* Hg3S2Se in Cmc2_1: r2SCAN+D4 cell volume V (24 atoms) 644.7 Å³, volume per atom 26.86 Å³